- InxGa1−xN (x = 0.883) (P6_3mc), random mixed crystal: DFT (r2SCAN) mixing enthalpy ΔH_mix 16.7 meV per atom, interaction parameter Ω 0.325 eV per shared site, density 6.82 g/cm3, relative volume of mixing ΔV_mix/V_Vegard -0.1 %
- ZrV5O3 (P31m), fixed ZrAg5O3 cell: vdW-DF2 theoretical band gap E_g 0.00 eV
- KZnInBr4 (P21/m): r2SCAN+rVV10 shifted to the HSE06 gap direct absorption onset at α = 1 μm⁻¹ 4.23 eV, theoretical onset–gap separation (E_onset − E_gap) 0.25 eV, direct absorption onset at α = 10 μm⁻¹ 4.45 eV, direct-transition absorption coefficient α(589 nm) 0.00 per μm, ideal solar cell efficiency η (thickness L = 0.5 μm, direct absorption) 0.0 %
- 8H-silicon carbide, under uniaxial strain of +3% in the [0001] direction, other dimensions fixed: vdW-DF-cx theoretical lowest direct bandgap 2.801 eV [lab value: unstrained SiC (3C, F-43m): smallest direct gap 6.0 eV (298 K)]